Calculated properties

## Cu2ZnSiS2Se2 in P1
DFT (r2SCAN) results
volume of the unit cell (8 atoms): 155.6 Å³

## SrCaNi2H6 in P4/mmm
DFT (r2SCAN) results
volume of the unit cell: 91.60 Å³
number of formula units Z: 1

## B2 YbZn
DFT (r2SCAN) results
remark: doubtful
volume of the unit cell (2 atoms): 44.58 Å³
volume per atom: 22.29 Å³

## ScCuIn2 in Cmcm
r²SCAN+rVV10 results
volume of the unit cell (Z = 4): 311.0 Å³

## Rb2CuAuCl2Br4 in I4/mmm
DFT (r2SCAN) results
volume of the unit cell (20 atoms): 600.9 Å³

## Ti8Al4C3O in P6_3/mmc
DFT (r2SCAN) results
volume of the unit cell: 433.6 Å³
number of formula units Z: 2

## LiRhZnSn in F-43m
r²SCAN+rVV10 results
volume of the unit cell: 239.5 Å³
number of formula units Z: 4

## MoAl3 in P4/mmm
DFT (r2SCAN) results
volume of the unit cell (4 atoms): 62.12 Å³

## LaIrCu in Imma
DFT (PBEsol) results
volume of the unit cell: 213.3 Å³
number of atoms in the cell: 12
volume per atom: 17.78 Å³

## Ca4AgSn3 in P4/mmm
DFT (r2SCAN) results
volume of the unit cell (Z = 1): 218.8 Å³

## Y2Zr2N3 in R-3m
DFT (PBEsol) results
volume of the unit cell (hexagonal axes): 313.7 Å³
number of formula units Z: 3
volume per atom: 14.94 Å³

## Bi2Te3 in R-3c
DFT (r2SCAN) results
volume of the unit cell (hexagonal axes): 1154 Å³
number of atoms in the cell: 30

## CaC2-type BaO2
PET-OMAD-S+D3(BJ) (machine-learned potential) results
volume of the unit cell (6 atoms): 94.57 Å³

## Y8Ir in P-62m
DFT (r2SCAN) results
volume of the unit cell: 272.5 Å³
number of formula units Z: 1

## chalcopyrite AgAlS2 in I-42d
DFT-LDA results
volume of the unit cell: 321.6 Å³
number of formula units Z: 4

## LiScBr4 in P2/m
r²SCAN+rVV10 results
volume of the unit cell (Z = 1): 158.6 Å³